Within r2SCAN, L21 Cu2InSc is found to have a unit-cell volume of 257.4 Å³ and a number of atoms in the cell of 16.
CuSb4TcTh2 (P-4m2) was studied in PBEsol, where its unit-cell volume equals 187.6 Å³ and its number of formula units Z equals 1.
Within r2SCAN, KMoO6Sb (Ima2) is found to have a unit-cell volume of 558.7 Å³ and a number of atoms in the cell of 36.
HfO8TiV2 (Imm2) was studied in MACE-MPA-0 (machine-learned potential), where its unit-cell volume (24 atoms) equals 266.3 Å³.
Within optB88-vdW, N2NbZr (P4/mmm) is found to have a unit-cell volume of 45.88 Å³ and a number of atoms in the cell of 4.
InPrSn2 (P4/mmm) was studied in r2SCAN, where its unit-cell volume (Z = 1) equals 107.8 Å³ and its volume per atom equals 26.95 Å³.
Ni2PSi (P2_1/c) was studied in r2SCAN, where its unit-cell volume (Z = 4) equals 193.4 Å³ and its volume per atom equals 12.09 Å³.
Within r2SCAN, β-BaF6Zr is found to have a unit-cell volume (Z = 4) of 479.7 Å³.
CrPt10W (I4/mmm) was studied in MACE-MPA-0 (machine-learned potential), where its unit-cell volume (Z = 2) equals 369.9 Å³.
Within r2SCAN, Pb2Sn2Sr (Cmcm) is found to have a unit-cell volume (Z = 4) of 612.0 Å³.
BeCd2Se4Zn (Pm) was studied in PET-MAD-S 1.6 (machine-learned potential), where its unit-cell volume equals 193.2 Å³ and its number of formula units Z equals 1.
Mg2Zr2Hg (I4/mmm) was studied in revTPSS, where its unit-cell volume (10 atoms) equals 215.4 Å³.
Within PBEsol, Cd3N6Ta2Zn (C2/m) is found to have a unit-cell volume of 290.6 Å³ and a number of formula units Z of 2.
Within HSE06, Na3PTe4 (Pmn21) is found to have a unit-cell volume (Z = 2) of 534.7 Å³.
Sc5Si4 (Pnma) was studied in r2SCAN, where its unit-cell volume equals 682.6 Å³, its number of atoms in the cell equals 36 and its volume per atom equals 18.96 Å³.
FeLiMg14O16 (P4/mmm) was studied in PBEsol, where its unit-cell volume equals 297.7 Å³ and its number of atoms in the cell equals 32.
F4Li2Mg (C2/m) was studied in rev-vdW-DF2, where its unit-cell volume equals 157.9 Å³ and its number of atoms in the cell equals 14.
AgAlCa2 (P4/mmm) was studied in r2SCAN, where its unit-cell volume equals 101.5 Å³ and its number of formula units Z equals 1.
Hg5MnSe2Te4 (P3m1) was studied in LDA (remark: not the ground state), where its unit-cell volume (12 atoms) equals 374.2 Å³ and its volume per atom equals 31.18 Å³.
rock-salt HfN (Fm-3m) was studied in PBEsol, where its unit-cell volume equals 91.54 Å³ and its number of atoms in the cell equals 8.
Within MACE-MPA-0 (machine-learned potential), MoSiZr (Pnma) is found to have a unit-cell volume of 203.8 Å³, a number of formula units Z of 4 and a volume per atom of 16.98 Å³.
Within r²SCAN+rVV10, YScSbF (I4/mmm) is found to have a unit-cell volume of 324.8 Å³ and a number of formula units Z of 4.
Bi2Cs3Cu3O6 (R-3m) was studied in r²SCAN+rVV10, where its unit-cell volume (hexagonal axes, 42 atoms) equals 940.8 Å³.
B2O5SrZn (C2/c) was studied in r²SCANh, where its unit-cell volume equals 775.4 Å³ and its number of formula units Z equals 8.